{"compound": "FeMn3Zn4", "space_group": "#123", "system": "+2% biaxial strain in the (001) plane", "method": "PBE", "DOS within ~0.2 eV of E_F [states/eV per atom]": 0.607, "spin polarisation near the Fermi level [%]": -40.39, "largest single-site spin moment (m_max) [Bohr magnetons]": 2.880}
{"compound": "β′-MgAg", "method": "r2SCAN", "DOS within ~0.2 eV of E_F [states/eV per atom]": 0.269, "average Fermi velocity [10⁵ m/s]": 13.25, "isotropically averaged Drude plasma energy [eV]": 8.612, "ρ × λ (directional average) [10⁻¹⁶ Ω m²]": 9.263}
{"compound": "VSe", "space_group": "P63/mmc", "system": "on the lattice of NiSe", "method": "PBEsol", "DOS within ~0.2 eV of E_F [states/eV per atom]": 1.075, "average Fermi velocity [10⁵ m/s]": 2.820, "spin polarisation near the Fermi level [%]": 2.49, "largest single-site spin moment (m_max) [Bohr magnetons]": 0.911, "isotropically averaged Drude plasma energy [eV]": 4.589, "unscreened plasma energy in the basal plane [eV]": 4.068}
{"compound": "AuGa2", "space_group": "Fm-3m", "system": "at 10 GPa", "method": "WC", "DOS within ~0.2 eV of E_F [states/eV per atom]": 0.273, "average Fermi velocity [10⁵ m/s]": 11.62}
{"compound": "Ti2RuMo", "space_group": "#123", "method": "PBEsol", "DOS within ~0.2 eV of E_F [states/eV per atom]": 0.734, "average Fermi velocity [10⁵ m/s]": 5.258, "G_VRH [GPa]": 82.11, "Young's modulus E in the Hill approximation [GPa]": 217.9, "second-order elastic constant C11 [GPa]": 340.9, "second-order elastic constant C12 [GPa]": 158.1}
{"compound": "YB6", "space_group": "#221", "method": "r2SCAN", "DOS within ~0.2 eV of E_F [states/eV per atom]": 0.117}
{"compound": "Pd3Zn", "space_group": "P63/mmc", "system": "(0001) surface, 9.0 Å film", "method": "PW91", "DOS within ~0.2 eV of E_F [states/eV per atom]": 1.045}
{"compound": "Li2PbNP", "space_group": "#123", "method": "LDA (VWN)", "DOS within ~0.2 eV of E_F [states/eV per atom]": 0.536}
{"compound": "D022 TiAl3", "space_group": "I4/mmm", "system": "at 6 GPa", "method": "WC", "DOS within ~0.2 eV of E_F [states/eV per atom]": 0.414, "average Fermi velocity [10⁵ m/s]": 4.730}
{"compound": "TiWPtCu", "space_group": "#99", "method": "WC", "DOS within ~0.2 eV of E_F [states/eV per atom]": 1.010, "average Fermi velocity [10⁵ m/s]": 2.153}
{"compound": "AsAlNSb", "space_group": "#160", "system": "on the lattice of InAlNSb", "method": "PBE", "DOS within ~0.2 eV of E_F [states/eV per atom]": 0.443}
{"compound": "Ga-I", "system": "+1.8% shear strain between [010] and [001]", "method": "LDA", "DOS within ~0.2 eV of E_F [states/eV per atom]": 0.213, "average Fermi velocity [10⁵ m/s]": 7.941, "total energy per atom referenced to zero strain [meV atom⁻¹]": 0.850, "σ_shear [GPa]": 0.824}
{"compound": "LiRhAl2", "space_group": "#225", "method": "LDA", "DOS within ~0.2 eV of E_F [states/eV per atom]": 0.373, "average Fermi velocity [10⁵ m/s]": 8.076}
{"compound": "Mo2PtCu", "space_group": "#99", "method": "r2SCAN", "DOS within ~0.2 eV of E_F [states/eV per atom]": 0.659, "average Fermi velocity [10⁵ m/s]": 3.028}
{"compound": "TaNbN2", "space_group": "P-6m2", "method": "LDA", "remark": "doubtful", "DOS within ~0.2 eV of E_F [states/eV per atom]": 0.083}
{"compound": "hexagonal WC", "space_group": "P-6m2", "system": "at 5 GPa", "method": "r2SCAN", "DOS within ~0.2 eV of E_F [states/eV per atom]": 0.130, "isotropically averaged Drude plasma energy [eV]": 3.174, "unscreened plasma energy in the basal plane [eV]": 3.200, "Drude ħω_p (c-axis component) [eV]": 3.120, "ρ × λ (directional average) [10⁻¹⁶ Ω m²]": 27.67, "basal-plane resistivity scaling figure of merit (ρ_0λ) [10⁻¹⁶ Ω m²]": 26.20}
{"compound": "L10 AuCu", "space_group": "P4/mmm", "method": "r2SCAN", "DOS within ~0.2 eV of E_F [states/eV per atom]": 0.291, "average Fermi velocity [10⁵ m/s]": 11.76, "isotropically averaged Drude plasma energy [eV]": 8.757, "unscreened plasma energy in the basal plane [eV]": 8.828, "Drude ħω_p (c-axis component) [eV]": 8.615, "ρ × λ (directional average) [10⁻¹⁶ Ω m²]": 7.902}
{"compound": "rock-salt HfC", "space_group": "Fm-3m", "method": "WC", "DOS within ~0.2 eV of E_F [states/eV per atom]": 0.135}
{"compound": "CoTe2", "system": "sheet, two layers, turned 180°, Te over Co", "method": "rev-vdW-DF2", "DOS within ~0.2 eV of E_F [states/eV per atom]": 0.590}
{"compound": "InAuPdSn", "space_group": "P3m1", "method": "LDA", "DOS within ~0.2 eV of E_F [states/eV per atom]": 0.488, "average Fermi velocity [10⁵ m/s]": 8.162}
{"compound": "CaIr2", "space_group": "#227", "system": "on the lattice of SrIr2", "method": "r2SCAN", "DOS within ~0.2 eV of E_F [states/eV per atom]": 0.962, "isotropically averaged Drude plasma energy [eV]": 3.488, "ρ × λ (directional average) [10⁻¹⁶ Ω m²]": 12.74}
{"compound": "Zr4TiC5 (100)", "space_group": "#12", "system": "19.0 Å film", "method": "r2SCAN", "DOS within ~0.2 eV of E_F [states/eV per atom]": 0.272}
{"compound": "ZrTaC2", "space_group": "#187", "method": "r2SCAN", "DOS within ~0.2 eV of E_F [states/eV per atom]": 0.527, "average Fermi velocity [10⁵ m/s]": 4.216, "isotropically averaged Drude plasma energy [eV]": 5.260, "unscreened plasma energy in the basal plane [eV]": 4.841, "Drude ħω_p (c-axis component) [eV]": 6.012, "ρ × λ (directional average) [10⁻¹⁶ Ω m²]": 9.248}
{"compound": "B2 AuZn", "space_group": "Pm-3m", "system": "+1% uniaxial strain along [111]", "method": "PBE", "DOS within ~0.2 eV of E_F [states/eV per atom]": 0.237, "average Fermi velocity [10⁵ m/s]": 15.35, "isotropically averaged Drude plasma energy [eV]": 9.435, "unscreened plasma energy in the basal plane [eV]": 9.405, "Drude ħω_p (c-axis component) [eV]": 9.495, "ρ × λ (directional average) [10⁻¹⁶ Ω m²]": 8.404}